DFT results

1. Ba2FeN2 (space group C2/m): DFT-r2SCAN conventional cell volume 423.2 Å³, number of atoms in the cell 20